Computed values

Calculations on Fe4GaPt5 (space group P4/mmm) with DFT (r2SCAN) yield a sizes of spin moments (with spin-orbit coupling, Fe) of 3.29 μB.
Calculations on CmPdCuSi2 (space group I-4m2) with DFT (r2SCAN) yield a sizes of spin moments (with spin-orbit coupling, Cm) of 6.71 μB.
Calculations on CsScVI6 (space group P312) with r2SCAN+U+rVV10 yield a sizes of spin moments (with spin-orbit coupling, V) of 2.69 μB and a net spin moment (with spin-orbit coupling) of 3.00 μB per formula unit.
With DFT (r2SCAN), we obtain for CeOs2Si2 (space group I4/mmm) a sizes of spin moments (with spin-orbit coupling, Ce) of 0.75 μB and a net spin moment (with spin-orbit coupling) of 0.92 μB per formula unit.
With r2SCAN+rVV10, we obtain for AgK2Se6U2 (space group C2/m) a sizes of spin moments (with spin-orbit coupling, U) of 1.54 μB and a net spin moment (with spin-orbit coupling) of 2.83 μB per formula unit.
With r2SCAN+U, we obtain for Ac3MnO9Zn2 (space group P-3m1) a sizes of spin moments (with spin-orbit coupling, Mn) of 2.60 μB and a net spin moment (with spin-orbit coupling) of 4.00 μB per formula unit.
Calculations on Fe3IrZr2 (space group R-3m) with DFT (r2SCAN) yield a sizes of spin moments (with spin-orbit coupling, Zr) of 0.49 μB, a sizes of spin moments (with spin-orbit coupling, Fe) of 2.72 μB, a sizes of spin moments (with spin-orbit coupling, Ir) of 0.39 μB and a net spin moment (with spin-orbit coupling) of 6.64 μB per formula unit.
Calculations on GaMnO6Tl2 (space group P1) with DFT (r2SCAN) yield a sizes of spin moments (with spin-orbit coupling, Mn) of 3.23 μB.
With r2SCAN+U, we obtain for AmLa3Mn4O12 (space group Pm) a sizes of spin moments (with spin-orbit coupling, Mn) of 3.45 μB, a sizes of spin moments (with spin-orbit coupling, Am) of 5.24 μB and a net spin moment (with spin-orbit coupling) of 10.17 μB per formula unit.
Calculations on Ga2NiPt5 (space group Pbam) with DFT (r2SCAN) yield a sizes of spin moments (with spin-orbit coupling, Ni) of 0.85 μB and a net spin moment (with spin-orbit coupling) of 1.22 μB per formula unit.
Calculations on CuCrHfS4 (space group P21/m) with DFT (r2SCAN) yield a sizes of spin moments (with spin-orbit coupling, Cr) of 2.77 μB and a net spin moment (with spin-orbit coupling) of 2.90 μB per formula unit.
Calculations on Ce2CuPdSb4 (space group P-4m2) with r2SCAN+rVV10 yield a sizes of spin moments (with spin-orbit coupling, Ce) of 0.83 μB.
Calculations on Na3Se6Sn2U (space group C2/m) with r2SCAN+rVV10 yield a sizes of spin moments (with spin-orbit coupling, U) of 1.26 μB.
With r2SCAN+rVV10, we obtain for KLi3U2Se6 (space group C2/m) a sizes of spin moments (with spin-orbit coupling, U) of 1.82 μB and a net spin moment (with spin-orbit coupling) of 3.76 μB per formula unit.
With DFT (r2SCAN), we obtain for Ni3Pt (space group C2/m) a sizes of spin moments (with spin-orbit coupling, Pt) of 0.28 μB and a net spin moment (with spin-orbit coupling) of 2.58 μB per formula unit.
Calculations on CoNiPt (space group I4mm) with DFT (r2SCAN) yield a sizes of spin moments (with spin-orbit coupling, Co) of 2.11 μB, a sizes of spin moments (with spin-orbit coupling, Ni) of 0.86 μB, a sizes of spin moments (with spin-orbit coupling, Pt) of 0.29 μB and a net spin moment (with spin-orbit coupling) of 3.06 μB per formula unit.